Computed values

Calculations on Ag2CdSiTe4 (space group #121) with hybrid DFT (HSE06) yield a calculated smallest valence-to-conduction band gap at the same k-point of 1.136 eV.
Calculations on Hf6Al2N (space group #225) with DFT (r2SCAN) yield a one-dimensional rms displacement of Hf atoms at 0 K of 0.032 Å, a one-dimensional rms displacement of Al atoms at 0 K of 0.052 Å and a one-dimensional rms displacement of N atoms at 0 K of 0.054 Å.
Calculations on Sr2ZnO3 (space group #71) with r2SCAN shifted to the HSE06 gap yield a n_a(589 nm) of 1.94, a refractive index at 589 nm for light polarized along b of 2.02 and a real part of the refractive index for E ∥ c at 589 nm of 2.05.
With r2SCAN+rVV10, we obtain for ordered Ba0.25Ca0.75Br2 (space group #166) an effective mass of electrons in the (001) plane of 0.74 m_e and an electron effective mass along c of 1.1 m_e.
With r2SCAN+rVV10, we obtain for SrCa2Bi2 (space group #164) (evaluated at temperature T = 600 K) a wavenumber below which modes carry 50% of the heat in a polycrystal with 100 nm grains of 36 cm^-1 and a wavenumber below which modes carry 90% of the heat in a polycrystal with 100 nm grains of 72 cm^-1.
Calculations on Sc2IrGa6 (space group #65) with DFT (r2SCAN) yield an ε_1 at 633 nm of 0.35 and an imaginary dielectric function ε_2(633 nm) of 19.
Calculations on FeNiCu (space group #44) with r2SCAN with spin–orbit coupling yield an anisotropy constant K of 0.26 MJ/m³, a MAE of 0.027 meV per magnetic atom, an anisotropy field of 0.52 T, a dimensionless magnetic hardness (κ) of 0.46, a theoretical (BH)_max of 304 kJ/m³ and a spin-only magnetisation of 1.25 T.
With rVV10, we obtain for ordered YSc0.5In0.5N2 (space group #65) a heat of formation of -1.33 eV per atom.